{"compound": "In₄Rh₂YLa", "space_group": "#12", "system": "superlattice with 2/2 periodicity", "method": "vdW-DF-cx", "electronic DOS in a window of about ±0.4 eV centered on the Fermi energy [states/eV per atom]": 0.511}
{"compound": "Au₂Pd₉Cr", "space_group": "#123", "system": "neutral Au-on-Pd antisite defect (AuPd) (site 2 of 4), 24 atoms per supercell", "method": "r²SCAN", "remark": "not the ground state", "electronic DOS in a window of about ±0.4 eV centered on the Fermi energy [states/eV per atom]": 1.044, "spin polarization near E_F [%]": 19.97, "max. atomic spin moment m_s [μ_B]": 3.216}
{"compound": "Ni₂ZrSi₂", "space_group": "#139", "method": "mBEEF", "electronic DOS in a window of about ±0.4 eV centered on the Fermi energy [states/eV per atom]": 0.572}
{"compound": "Ag₃Pd₃CaSr₂Ba₃", "space_group": "#5", "system": "+2% biaxial strain parallel to (100), zero out-of-plane strain", "method": "r²SCAN+rVV10", "electronic DOS in a window of about ±0.4 eV centered on the Fermi energy [states/eV per atom]": 0.485, "E_strained − E_unstrained [meV per atom]": 5.794, "average of the two in-plane principal stresses (tension taken as positive) [GPa]": 1.464}
{"compound": "CoIrAl", "space_group": "F-43m", "system": "spins parallel", "method": "LDA", "electronic DOS in a window of about ±0.4 eV centered on the Fermi energy [states/eV per atom]": 0.791, "spin polarization near E_F [%]": -51.71, "max. atomic spin moment m_s [μ_B]": 1.633}
{"compound": "Rh₃Ti₄", "space_group": "#148", "method": "TM", "electronic DOS in a window of about ±0.4 eV centered on the Fermi energy [states/eV per atom]": 1.067}
{"compound": "Ir₂RbCs₃Cl₂Br₁₀", "space_group": "#25", "system": "at a pressure of 4 GPa", "method": "BEEF-vdW", "electronic DOS in a window of about ±0.4 eV centered on the Fermi energy [states/eV per atom]": 0.619}
{"compound": "Rh₆ScP₄", "space_group": "#174", "system": "Pt on the Rh site (PtRh) (11-fold site), 1 of 18 replaced", "method": "optPBE-vdW", "electronic DOS in a window of about ±0.4 eV centered on the Fermi energy [states/eV per atom]": 0.454}
{"compound": "ZrTi3Pd2", "space_group": "Amm2", "method": "PBEsol", "electronic DOS in a window of about ±0.4 eV centered on the Fermi energy [states/eV per atom]": 0.784, "VRH shear modulus G [GPa]": 57.72, "E_Hill [GPa]": 153.2, "highest phonon frequency at q = 0 for the cell used in the calculation [cm-1]": 291.0, "energy of mixing ΔE_mix (reference states: Zr₂Pd and Ti₂Pd, both in space group I4/mmm) [meV per atom]": 27.73, "Voigt-Reuss-Hill Poisson ratio ν_VRH": 0.327}
{"compound": "Cu₂CaO₃", "space_group": "#59", "system": "Zr on the Ca site (ZrCa), 1 of 8 replaced", "method": "LDA", "electronic DOS in a window of about ±0.4 eV centered on the Fermi energy [states/eV per atom]": 0.308}
{"compound": "Ga₃AlCr", "space_group": "#166", "method": "HSE06", "remark": "doubtful", "electronic DOS in a window of about ±0.4 eV centered on the Fermi energy [states/eV per atom]": 0.096}
{"compound": "Nb6SnS8", "space_group": "P-3", "system": "I substituting for S (6-fold site), 1 in 16", "method": "optB86b-vdW", "electronic DOS in a window of about ±0.4 eV centered on the Fermi energy [states/eV per atom]": 0.345}
{"compound": "L10 MnNi", "space_group": "P4/mmm", "method": "LDA", "electronic DOS in a window of about ±0.4 eV centered on the Fermi energy [states/eV per atom]": 1.086, "max. atomic spin moment m_s [μ_B]": 2.890}
{"compound": "Co₆NbTi₅", "space_group": "#71", "method": "rVV10", "electronic DOS in a window of about ±0.4 eV centered on the Fermi energy [states/eV per atom]": 0.929}
{"compound": "Cu3Au-type Ir₃Nb", "method": "vdW-DF-cx", "electronic DOS in a window of about ±0.4 eV centered on the Fermi energy [states/eV per atom]": 0.440}
{"compound": "Ru₂MoNb₃", "space_group": "#123", "system": "neutral vacant Ru site (VRu), 24 atoms per supercell", "method": "PBEsol", "electronic DOS in a window of about ±0.4 eV centered on the Fermi energy [states/eV per atom]": 0.728}
{"compound": "Cu₃Pt₄", "space_group": "#139", "system": "Ir on the Pt site (IrPt) (site 1 of 2), 1 of 20 replaced", "method": "r²SCAN+SOC", "electronic DOS in a window of about ±0.4 eV centered on the Fermi energy [states/eV per atom]": 0.812}
{"compound": "1T-TiTe₂", "space_group": "#164", "method": "vdW-DF-cx", "electronic DOS in a window of about ±0.4 eV centered on the Fermi energy [states/eV per atom]": 0.529}
{"compound": "Y₄C₅", "space_group": "#55", "method": "vdW-DF2", "remark": "doubtful: the cell's symmetry or starting geometry may have kept it from a lower structure", "electronic DOS in a window of about ±0.4 eV centered on the Fermi energy [states/eV per atom]": 0.382}
{"compound": "B19 PdTi", "space_group": "#51", "method": "AM05", "electronic DOS in a window of about ±0.4 eV centered on the Fermi energy [states/eV per atom]": 1.196}
{"compound": "Bi₄AuPd₂", "space_group": "#166", "method": "rev-vdW-DF2", "electronic DOS in a window of about ±0.4 eV centered on the Fermi energy [states/eV per atom]": 0.421}
{"compound": "Ag2In4Ni2BiSb3", "space_group": "C2", "method": "r²SCAN+rVV10", "electronic DOS in a window of about ±0.4 eV centered on the Fermi energy [states/eV per atom]": 0.436}
{"compound": "Rh₉La₃B₂Ge", "space_group": "#164", "system": "neutral vacant Rh site (VRh) (14-fold site), 30 atoms per supercell", "method": "PBEsol", "electronic DOS in a window of about ±0.4 eV centered on the Fermi energy [states/eV per atom]": 0.482}
{"compound": "La2YFeRu2Si6", "space_group": "C2", "method": "LDA", "electronic DOS in a window of about ±0.4 eV centered on the Fermi energy [states/eV per atom]": 0.647}
{"compound": "W₄Nb₃Ta", "space_group": "#47", "method": "vdW-DF-cx", "electronic DOS in a window of about ±0.4 eV centered on the Fermi energy [states/eV per atom]": 0.721}
{"compound": "AlCoIrTa", "space_group": "#99", "method": "HISS", "electronic DOS in a window of about ±0.4 eV centered on the Fermi energy [states/eV per atom]": 0.404}
{"compound": "CuPd₂La₂", "space_group": "#71", "system": "neutral vacant Cu site (VCu), 40 atoms per supercell", "method": "HSE06", "electronic DOS in a window of about ±0.4 eV centered on the Fermi energy [states/eV per atom]": 0.595}
{"compound": "Ir₃Ti₄", "space_group": "#148", "method": "PBEsol", "electronic DOS in a window of about ±0.4 eV centered on the Fermi energy [states/eV per atom]": 0.997}
{"compound": "Ir₃Ca₅S₉O₃", "space_group": "#189", "method": "vdW-DF-cx", "electronic DOS in a window of about ±0.4 eV centered on the Fermi energy [states/eV per atom]": 0.528, "max. atomic spin moment m_s [μ_B]": 0.002}
{"compound": "SnAl₁₇Sr₁₈Si₃₆", "space_group": "#160", "method": "LDA", "electronic DOS in a window of about ±0.4 eV centered on the Fermi energy [states/eV per atom]": 0.221}
{"compound": "Zr₂O", "space_group": "#58", "method": "r²SCAN", "electronic DOS in a window of about ±0.4 eV centered on the Fermi energy [states/eV per atom]": 0.450}
{"compound": "AlCr", "space_group": "#221", "method": "PBEsol+SOC", "electronic DOS in a window of about ±0.4 eV centered on the Fermi energy [states/eV per atom]": 1.202, "max. atomic spin moment m_s [μ_B]": 2.732, "maximum absolute local orbital moment [μ_B]": 0.002}